formula	space group	theory	remark	result
USTe	#129	AM05+U	another spin order may be lower	magnetic moment per formula unit 2.01 μB
Ba₃Nb₂O₇	#139	DFT-r2SCAN	-	net magnetic moment 0.00 μB per formula unit
K2NpF6	P-62m	DFT-r2SCAN	-	net magnetic moment 0.00 μB/formula unit
Re2SSeTe2	R3m	r2SCAN+rVV10	another spin order may be lower	net moment per formula unit 1.85 μB
AlTa₃N₆	#33	DFT-r2SCAN	-	net magnetic moment 0.00 μB per formula unit
CePtIn	#62	DFT-PBE	-	net moment 0.84 μB/formula unit
MnTa2O6	P42/mnm	DFT-HSE06	-	net moment per formula unit 0.00 μB
TaMnCo₄	#216	DFT-r2SCAN	-	magnetic moment 9.29 μB per formula unit
Y₂Rh₃Sn₅	#36	r2SCAN+rVV10	-	total magnetic moment 0.00 μB/formula unit
K₁₆Cd₈OTe₁₅	#31	r2SCAN+rVV10	-	net magnetic moment 0.00 μB/formula unit
V3W	Fm-3m	DFT-r2SCAN	-	magnetic moment 0.00 μB per formula unit
Sr₂FeIr₄Ge₃	#115	vdW-DF-C09	another spin order may be lower	net magnetic moment 3.16 μB per formula unit